Computed values

GGA-PBEsol run on BaZn2Sb2 (Pnma, #62) finished: volume per atom = 26.8 Å^3/atom
r²SCAN run on RhSbO4 (Cmmm) finished: volume per atom = 11.1 Å^3/atom